{"compound": "In3BP4", "space_group": "Pmm2", "method": "PET-MAD-S 1.6 (machine-learned potential)", "conventional cell volume (8 atoms) [Å³]": 172.3}
{"compound": "SrCa2H6", "space_group": "Immm", "method": "r2SCAN", "conventional cell volume [Å³]": 258.5, "number of atoms in the cell": 18}
{"compound": "MgHg2ZnTe4", "space_group": "I-4", "method": "PBEsol", "conventional cell volume [Å³]": 519.7, "number of atoms in the cell": 16}
{"compound": "Sn2Ge", "space_group": "Fm-3m", "method": "MS2", "conventional cell volume (12 atoms) [Å³]": 320.2, "volume per atom [Å³]": 26.68}
{"compound": "ordered Ca0.5Sr0.5ZrO3", "space_group": "Amm2", "method": "rigid-ion Morse (force field)", "conventional cell volume [Å³]": 285.1, "number of atoms in the cell": 20}
{"compound": "LaOsIrB2", "space_group": "Fdd2", "method": "PBE", "conventional cell volume (Z = 8) [Å³]": 620.4}
{"compound": "ordered Si0.25Ge0.75", "space_group": "P-6m2", "method": "PBEsol", "conventional cell volume [Å³]": 175.8, "number of atoms in the cell": 8}
{"compound": "CaCd2ZnS4", "space_group": "R3m", "method": "SCAN+rVV10", "remark": "doubtful: the cell isn't fully relaxed", "conventional cell volume (hexagonal axes) [Å³]": 594.4, "number of formula units Z": 3}
{"compound": "CrReO4", "space_group": "P-43m", "method": "WC", "conventional cell volume [Å³]": 81.68, "number of formula units Z": 1, "volume per atom [Å³]": 13.61}
{"compound": "LaAuPb", "space_group": "P6_3mc", "method": "PBEsol", "conventional cell volume [Å³]": 157.9, "number of formula units Z": 2}
{"compound": "alpha-Sn", "space_group": "Fd-3m", "method": "r2SCAN", "conventional cell volume (8 atoms) [Å³]": 283.1}
{"compound": "Y2Hf2Zr3O13", "space_group": "P1", "method": "PBE", "conventional cell volume [Å³]": 243.4, "number of formula units Z": 1, "volume per atom [Å³]": 12.17}
{"compound": "AuCuAl4", "space_group": "Cccm", "method": "PET-OMat-S (machine-learned potential)", "conventional cell volume [Å³]": 390.5, "number of formula units Z": 4}
{"compound": "V2Ni3Si", "space_group": "R-3m", "method": "r2SCAN", "conventional cell volume (hexagonal axes) [Å³]": 211.5, "number of atoms in the cell": 18}
{"compound": "BAl6P6As", "space_group": "R3m", "method": "HSE06", "conventional cell volume (hexagonal axes, 42 atoms) [Å³]": 823.8}
{"compound": "InF3", "space_group": "R-3c", "method": "optB88-vdW", "remark": "doubtful: it relaxed to a cell whose proportions differ from the given one's by over 8%", "conventional cell volume (hexagonal axes, 24 atoms) [Å³]": 346.7}